First-principles data

Ti$_{5}$S$_{4}$ (I4/m), (110) slab, 6.6 Å film | PBEsol+DMFT | linear specific heat coefficient γ: 12.744 mJ/(mol K²)
ScZrFe2Ge2C (Cm) | r2SCAN | formation energy relative to the convex hull: 52 meV per atom | atomisation energy per atom: 5.44 eV/atom | DOS at E$_{F}$: 0.34 per eV per atom | bare Sommerfeld coefficient: 5.60 mJ/(mol K²) | crystallographic density D$_{x}$: 6.52 g/cm3
Co$_{4}$PdNi (Cm) | PBEsol+DMFT | linear specific heat coefficient γ: 115.32 mJ/(mol K²)
CoNiCuIn (Pmmm) | PBEsol+DMFT | linear specific heat coefficient γ: 49.20 mJ/(mol K²)